DFT results

We ran r2SCAN+U on CuIrO<sub>6</sub>Te (space group C2/c) and found that its intraband plasma frequency is 1.33 eV, its root-mean-square Fermi velocity is 1.53 ×10⁵ m/s, its interconnect figure of merit ρλ is 47.0 ×10⁻¹⁶ Ω m², its ħω_p,min is 0.78 eV, its max. plasma freq. is 1.56 eV and its resistivity scaling figure of merit ρλ for the best axis is 33.4 ×10⁻¹⁶ Ω m².

We ran r²SCAN on ScHfCoCu (space group F-43m) and found that its intraband plasma frequency is 4.59 eV, its root-mean-square Fermi velocity is 5.00 ×10⁵ m/s, its interconnect figure of merit ρλ is 12.1 ×10⁻¹⁶ Ω m² and its spin polarization of the current is 42 %.